DFT results

Calculations on TiRuRhAl [F-43m] with HSE yield a unit cell volume of 218.4 Å³, a number of atoms in the cell of 16 and a volume per atom of 13.65 Å³.

Calculations on BaCrH6Ru [P43] with r²SCAN yield a unit cell volume of 410.4 Å³ and a number of atoms in the cell of 36.

Calculations on CuV [Cmmm] with GGA-PBEsol yield a unit cell volume of 98.37 Å³ and a number of atoms in the cell of 8.

Calculations on BaClHS [P63mc] with r²SCAN yield a unit cell volume of 211.1 Å³, a number of formula units Z of 2 and a volume per atom of 26.39 Å³.